DFT results

We ran r2SCAN+U shifted to the HSE06 gap on Mn2Zn3O7 (space group Cmc2_1) and found that its refractive index at 589 nm (along a) is 2.78, its refractive index at 589 nm (along b) is 2.85 and its refractive index at 589 nm (along c) is 2.88. When RbAgLaBr5 (space group C2/c) is calculated with r2SCAN+rVV10 shifted to the HSE06 gap, the refractive index at 589 nm (at 30° from c) is 1.84, the refractive index at 589 nm (at 48° from a) is 1.87 and the refractive index at 589 nm (along b) is 1.88. When CaN2H4 (space group P2_1/c) is calculated with r2SCAN shifted to the HSE06 gap, the refractive index at 589 nm (along b) is 1.67, the refractive index at 589 nm (at 41° from c) is 1.67 and the refractive index at 589 nm (at 21° from a) is 1.70. When Li2K2GeO4 (space group P-1) is calculated with r2SCAN shifted to the HSE06 gap, the refractive index at 589 nm (nearly perpendicular to the ac plane) is 1.62, the refractive index at 589 nm (at 4° from a) is 1.64 and the refractive index at 589 nm (at 16° from c) is 1.66. When Cs2MnSO4F3 (space group P2_1/c) is calculated with r2SCAN+U shifted to the HSE06 gap, the refractive index at 589 nm (at 32° from a) is 1.55, the refractive index at 589 nm (along b) is 1.60 and the refractive index at 589 nm (at 35° from c) is 1.61. When ordered Sr3Sb0.5AsP0.5 (space group P2_1/c) is calculated with r2SCAN+rVV10 shifted to the HSE06 gap, the refractive index at 589 nm (at 26° from c) is 3.38, the refractive index at 589 nm (at 60° from a) is 3.60 and the refractive index at 589 nm (along b) is 3.82. We ran r2SCAN shifted to the HSE06 gap on IrLaBa3O6 (space group R-3c) and found that its refractive index at 589 nm (across c) is 2.17 and its refractive index at 589 nm (along c) is 2.30. When FeSbP4O14 (space group Pna2_1) is calculated with r2SCAN+U shifted to the HSE06 gap, the refractive index at 589 nm (along a) is 1.70, the refractive index at 589 nm (along b) is 1.71 and the refractive index at 589 nm (along c) is 1.71. When AgBiBr4 (space group P2/m) is calculated with r2SCAN+rVV10 shifted to the HSE06 gap, the refractive index at 589 nm (at 40° from a) is 2.29, the refractive index at 589 nm (along b) is 2.37 and the refractive index at 589 nm (at 19° from c) is 2.39. We ran r2SCAN shifted to the HSE06 gap on Ba2AgWO6 (space group C2/m) and found that its refractive index at 589 nm (along b) is 3.95, its refractive index at 589 nm (along c) is 4.04 and its refractive index at 589 nm (perpendicular to the bc plane) is 2.06. When C18H24N6O6S2 (space group P-1) is calculated with r2SCAN+rVV10 shifted to the HSE06 gap, the refractive index at 589 nm (at 16° from b) is 1.63, the refractive index at 589 nm (at 19° from a) is 1.81 and the refractive index at 589 nm (at 13° from c) is 1.91. When YRbGeS4 (space group P2_1/m) is calculated with r2SCAN+rVV10 shifted to the HSE06 gap, the refractive index at 589 nm (at 32° from c) is 2.22, the refractive index at 589 nm (along b) is 2.27 and the refractive index at 589 nm (at 13° from a) is 2.34.